DFT (r2SCAN) run on BiScO2S [P4mm] finished: lowest zone-center optical phonon frequency (negative if imaginary) = 30.00 cm⁻¹, one-third of the trace of the high-frequency dielectric tensor = 6.569, static refractive index n(0) averaged over directions = 2.563, birefringence (ne − no) = -0.326